First-principles data

Compound; Symmetry; System; Functional; Remark; Result
rutile (titanium dioxide); -; point defect F(O); HSE06; further charges may be stable; "ZPL energy for hole capture by the 0 charge state 3.13 eV; relaxation energy for hole capture in charge state 0 0.97 eV; average phonon energy ⟨ħω⟩ for hole trapping at a defect of charge 0 80 meV; Huang–Rhys factor (lower bound) for hole capture in the 0 charge state 12.2; classical energy barrier for hole capture by multiphonon emission at charge 0 1.20 eV; luminescence band maximum for radiative capture of a hole by the defect with charge 0 2.16 eV"
VO(AsO4) (vanadyl arsenate); P21/c; -; r²SCAN; -; "⟨V_Bader⟩(V) 6.7 Å^3; ⟨V_Bader⟩(As) 7.6 Å^3; ⟨V_Bader⟩(O) 14.2 Å^3"
CNTiZr; R3m; -; r²SCAN; -; compression modulus 256 GPa
Ag2BiLaO2S2; P4mm; -; r²SCAN; -; "in-plane (ab) hole effective mass 1.2 m0; hole effective mass along [001] 7.3 m0"
Ca2La3O14Sb3; R-3m; -; r²SCAN; -; "Fröhlich α (electrons) 1.99; e⁻ polaron binding energy 124 meV; polaron-renormalized electron effective mass 0.64 m0; mean longitudinal optical phonon energy 60 meV"
Ba3Bi2F12; P1; -; r²SCAN; -; "effective mass of holes at 7° to the bc-plane normal 5.7 m0; hole mass m_h at 2° off the b-axis 13 m0"
CoO3Rb2; Cmce; -; r2SCAN+U; -; "root mean square displacement (RMSD) of O along the crystallographic a axis at 298 K 0.124 angstrom; root mean square displacement (RMSD) of O along the crystallographic b axis at 298 K 0.135 angstrom; rms thermal displacement of O atoms parallel to c at 298 K 0.120 angstrom"
W2CoB2; Immm; -; PBEsol+SOC; -; "plasma energy ħω_p 4.1 eV; RMS Fermi speed 0.35 ×10⁶ m/s; logarithmic average phonon frequency ω_log 29 meV; Allen–Dynes root-mean-square phonon frequency ω_2 40 meV; electron-phonon coupling constant λ times mean square phonon energy 500 meV²; energy below which phonons contribute 50% of the EPC constant λ 25 meV"
ZrNI on WSi2N4; -; -; HSE06 with r2SCAN's spin-orbit shift; -; "calculated energy gap of WSi2N4 2.73 eV; calculated energy gap of ZrNI 1.17 eV"
Sc2O2S (scandium oxysulfide); P63/mmc; -; r²SCAN; -; "Fröhlich α (electrons) 1.44; e⁻ polaron binding energy 101 meV; polaron-renormalized electron effective mass 1.1 m0; mean longitudinal optical phonon energy 69 meV"
AlBr3Cl6Hg4Tl2; P1; -; HSEsol; -; "calculated lowest direct bandgap 3.97 eV; calculated energy gap including spin-orbit interaction 3.83 eV; D_calc 5.42 g/cm^3; energy above the lowest-energy combination of other phases 31 meV/atom"
CaPt4Al6; P-6m2; -; r²SCAN; -; "energy width ΔE of the hyperbolic window 0.00 eV; mean interband ε″ (800–2500 nm) 49"
Hg2MgS3; Cmc21; -; r2SCAN+rVV10 and r2SCAN; -; "main Raman peak position 89 cm-1; area percentage of the strongest Raman peak 45; scattering efficiency of the most intense Raman band 980 ×10⁻⁹ per cm per sr; total Raman efficiency S_tot 2200 ×10⁻⁹ per cm per sr; Tr(ε_∞)/3 6.28"
Ca2Ni2Zn; C2/c; -; r²SCAN; -; mean atomic volume 19.0 Å3/atom
AsCoHf; Pnma; conduction electrons; r2SCAN+SOC; The undoped crystal's own electrons and holes change the coefficient by 10 μV/K or more up to 10²⁰ per cm³ at 300 K, up to 10²¹ at 600 K and up to 10²¹ at 900 K, and the second set's often at heavier doping and lower temperature too. Those values hang on the overlap, and on giving electrons and holes the same relaxation time. r2SCAN can close a real gap. HSE06 gives these bands no gap; "thermopower S with 1e+18 carriers/cm³ at 600 K -43 uV/K; thermopower S with 1e+19 carriers/cm³ at 600 K -44 uV/K; thermopower S with 1e+20 carriers/cm³ at 600 K -52 uV/K; thermopower S with 1e+21 carriers/cm³ at 600 K -66 uV/K"
alpha-molybdenum digermanide(102) surface; -; -; r²SCAN; -; WF 4.47 eV
MnSnVCl6; P-31c; -; r2SCAN+U+rVV10; -; largest sphere-integrated spin magnetic moment 4.49 μB
InSiTe3; C2/m; -; HSE06+D3(BJ); -; calculated band gap E_g 1.10 eV
CI2OPt; C2/c; -; r2SCAN+rVV10; -; "V_zz at the C nucleus -6.24 ×10²¹ V/m²; C quadrupolar asymmetry parameter η_Q 0.05; V_zz at the O nucleus -1.88 ×10²¹ V/m²; O quadrupolar asymmetry parameter η_Q 0.24; O NQCC (absolute value) 1.16 MHz; O NQR frequency ν_NQR (highest line) 0.345 MHz"
In2NP; Cm; neutral point defect V(In) (site 3 of 6), pure-element reservoirs, 36-atom supercell; WC; doubtful: it includes the strain energy of another functional's geometry; formation energy 4.34 eV
ScTe4Ti; P2/m; -; r2SCAN+rVV10; -; "400–700 nm absorption cross section per volume of a sphere in water in the small-particle limit 20 μm²/μm³; 700–1350 nm absorption cross section per volume of a sphere in water in the small-particle limit 7.4 μm²/μm³"
Na2AgP2O7; C2/c; at 300 K; r²SCAN; -; "lattice contribution to the thermal conductivity 1.6 W m-1 K-1; κ_lat without phonon-isotope scattering 1.6 W m-1 K-1; lattice thermal conductivity including grain-boundary scattering (100 nm grains) 1.3 W m-1 K-1; thermal diffusivity α (lattice only) 0.74 mm²/s; volumetric heat capacity at constant volume 2.16 MJ/(m³ K); anharmonic phonon linewidth as a percentage of phonon frequency (weighted by heat capacity) 4.1"
Ni4VZn; C2/m; -; r²SCAN; -; "real part of the relative permittivity at 633 nm -8.5; imaginary part of the relative permittivity at 633 nm 34"
crystalline MoTiN2/ZrO2, with 7 interfacial O atoms per nm²; -; -; r²SCAN; a learned potential made the glass; electrode work function (WF) after interface cleavage 6.467 eV
AgGa3Sc4; P4/mmm; -; r²SCAN; -; "electron–phonon coupling constant λ 0.30; percentage of the electron-phonon coupling constant λ from the three lowest branches 44 %; T_c 0.00 K; T_c (anisotropic) 0.00 K; electronic heat capacity coefficient renormalised by electron-phonon coupling 15 mJ/(K² mol of formula units); total DOS at the Fermi level (both spins) 0.62 per eV per atom"
MgZnS2; R3m; holes; HSE06+SOC; -; max. power factor/τ (Seebeck magnitude ≥ 100 μV/K, T = 300 K) 17 ×10¹⁰ W/(m K² s)
LaNi4Sn12; Im-3; -; r²SCAN; -; "absorptive part of the interband relative permittivity at 0.5 eV 111; absorptive part of the interband relative permittivity at 0.75 eV 59; absorptive part of the interband relative permittivity at 1 eV 50; absorptive part of the interband relative permittivity at 1.25 eV 46; absorptive part of the interband relative permittivity at 1.5 eV 38; absorptive part of the interband relative permittivity at 2 eV 32"
ScTiAu4; P4/mmm; -; r²SCAN; -; "Neel temperature 75 K; mean-field estimate of the ordering temperature 118 K; Weiss constant θ 114 K; magnon bandwidth W 146 meV"
AuHfNbTi; P4mm; -; SOGGA11; -; formation enthalpy -0.30 eV atom⁻¹
AlTe (aluminum monotelluride); C2/m; free-standing 2D crystal, 2L; r2SCAN+D3(BJ); -; cleaving energy 0.24 J m⁻²
GaMnV; I4mm; +0.75% [001] uniaxial strain; r²SCAN; without LO-TO splitting; highest Γ-point phonon frequency 357 cm-1
ordered Hf0.75Ti0.25O2; P-1; -; r²SCAN; -; "D_calc 8.84 g/cm^3; energy above the lowest-energy combination of other phases 27 meV/atom; cohesive energy 7.53 eV atom⁻¹"